Pr6O7Se2 in P31m by r2SCAN (remark: 4f moments left out) → magnetic moment per atom 0.0 μB/atom